DFT results

Formula & Symmetry & Case & Theory & Result \\
\hline
manganese bismuth telluride (Bi$_{2}$MnTe$_{4}$) & R$\bar{3}$m, no. 166 & - & r2SCAN+rVV10 & C11 71.3 GPa; C12 23.5 GPa; C13 20.0 GPa; C33 38.1 GPa; C44 18.9 GPa; C14 6.7 GPa \\
GdVO4 & I41/amd & (100) surface & DFT (r2SCAN) & specific surface energy 0.62 J/m2 \\
La$_{3}$NOS$_{2}$ & C2/m, no. 12 & - & DFT (r2SCAN) & ΔH$_{f}$ -2.65 eV per atom \\
AlCa$_{2}$NbO$_{6}$ & I4/m, no. 87 & - & DFT (PBEsol) & lowest optical-branch frequency at the BZ center (negative for an imaginary mode) -106.0 cm⁻¹; average high-frequency dielectric constant 4.656; direction-averaged n(0) 2.158; optical anisotropy Δn (n$_{e}$ − n$_{o}$) 0.029 \\
CdCs$_{2}$HgSb$_{2}$ & P$\bar{6}$m2, no. 187 & - & HSE03 & calculated band gap E$_{g}$ 0.00 eV \\
In3AlP2Sb2 & Cm & - & DFT (r2SCAN) & theoretical density 4.908 g/cm3; average nearest-neighbor distance 2.564 angstrom; a-axis lattice constant 14.39 angstrom; lattice constant b 4.308 angstrom; cell length c 7.508 angstrom; conventional unit cell angle β 100.3 deg \\
aluminum orthotantalate (AlTaO$_{4}$) & Pbcn, no. 60 & - & DFT (r2SCAN) & bulk modulus B 262 GPa \\
Ni$_{4}$Rh & I4/mmm, no. 139 & - & DFT (r2SCAN) & volume 11.3 Å^3/atom \\